In3Al2P5 (I-4m2, #119) | GGA-PBEsol | cell volume V: 465.6 Å³ | number of atoms in the cell: 20
ZrNi3 (R-3m, #166) | GGA-PBE | unit-cell volume (hexagonal axes, Z = 12): 633.1 Å³
Ba5OSe4 (Immm, #71) | r²SCAN | unit cell volume (20 atoms): 669.6 Å³
AgCu3Al3 (R3m, #160) | vdW-DF2 | unit-cell volume (hexagonal axes, Z = 3): 330.4 Å³
CsP5 (Imm2) | r²SCAN | unit cell volume (12 atoms): 415.8 Å³
Ca3Ga2 (C2/c, #15) | r²SCAN | volume of the conventional unit cell: 542.6 Å³ | number of formula units Z: 4
HfTiC2 (R-3m, #166) | SevenNet-l3i5 (machine-learned potential) | unit cell volume (hexagonal axes, 12 atoms): 137.0 Å³ | volume per atom: 11.42 Å³
Zr4NiAg (P4/mcc, #124) | GGA-PBEsol | volume of the unit cell: 230.2 Å³ | number of formula units Z: 2
Ti2SiN (R-3m) | r²SCAN | unit cell volume (hexagonal axes, 12 atoms): 150.1 Å³
Ag2HfBr6 (P-31m) | DFT-LDA | cell volume V: 238.6 Å³ | number of formula units Z: 1
CaF2-type PtGa2 | r²SCAN | cell volume V: 209.1 Å³ | number of formula units Z: 4
Y6Zr6N11 (C2/m, #12) | r²SCAN | unit cell volume: 638.5 Å³ | number of formula units Z: 2
Ti3W (Fm-3m) | r²SCAN | unit cell volume: 264.3 Å³ | number of formula units Z: 4 | volume per atom: 16.52 Å³
KSrZrNbO6 (F-43m, #216) | optB88-vdW | cell volume (40 atoms): 549.9 Å³
CdSnZn2Te4 (C2) | GGA-PBEsol | unit cell volume: 530.8 Å³ | number of formula units Z: 2 | volume per atom: 33.18 Å³
Cu8Ga (I4/mmm) | r²SCAN | volume of the conventional unit cell: 211.5 Å³ | number of formula units Z: 2
In2SnBi (P4mm) | r²SCAN+rVV10 | cell volume: 110.7 Å³ | number of atoms in the cell: 4
Ga2B3N2P3 (Cm, #8) | DFT-LDA | unit cell volume (Z = 2): 236.4 Å³ | volume per atom: 11.82 Å³
Sc3Zr3VBi2 (P-62m) | PET-OMat-S (machine-learned potential) | conventional cell volume: 206.6 Å³ | number of formula units Z: 1
zinc-blende cadmium telluride | GGA-PBEsol | cell volume (Z = 4): 273.7 Å³ | volume per atom: 34.21 Å³
Cs3Nb2AsSe11 (Cc) | GGA-PBEsol | cell volume (Z = 4): 2093 Å³
ScIn2S4Br (C2/m, #12) | r²SCAN | unit-cell volume (Z = 2): 367.0 Å³
CsCl-type PdLi (Pm-3m) | GGA-PBEsol | unit cell volume: 25.38 Å³ | number of atoms in the cell: 2
ScInCdAl (Pmmm, #47) | TM | volume of the unit cell (4 atoms): 79.22 Å³
Pt4SeS3 (P-4m2) | r²SCAN+rVV10 | unit cell volume: 153.1 Å³ | number of formula units Z: 1
CaMg2MnSe4 (Fmmm, #69) | MACE-MPA-0 (machine-learned potential) | cell volume V: 709.9 Å³ | number of atoms in the cell: 32
Yb4Rh7P6 (Im-3m, #229) | r²SCAN | cell volume V: 535.2 Å³ | number of atoms in the cell: 34 | volume per atom: 15.74 Å³
Ag2HgSiTeS3 (Cm, #8) | r²SCAN | cell volume V (Z = 2): 388.0 Å³
CsLiMnI4 (P21/m, #11) | r²SCAN+U+rVV10 | volume of the unit cell: 554.8 Å³ | number of atoms in the cell: 14
L21 Fe2VSn | vdW-DF3-opt2 | cell volume (Z = 4): 212.0 Å³ | volume per atom: 13.25 Å³
CdHgTe2 (R3m) | CHGNet 0.3.0 (machine-learned potential) | unit cell volume (hexagonal axes): 440.9 Å³ | number of formula units Z: 3 | volume per atom: 36.74 Å³
BeZn5S4Te2 (Cm, #8) | PET-MAD-S 1.6 (machine-learned potential) | cell volume V: 514.9 Å³ | number of atoms in the cell: 24